Simulation summary

| Formula | Space group | Functional | Remark | Result |
|---|---|---|---|---|
| Y8Co3IrPd2 | Pm | r²SCAN | - | cell volume V 307.6 Å³; number of atoms in the cell 14; volume per atom 21.97 Å³ |
| SrO3 | Aea2 | LDA | doubtful: it relaxed to a cell whose proportions differ from the given one's by over 8% | cell volume V 213.2 Å³; number of formula units Z 4 |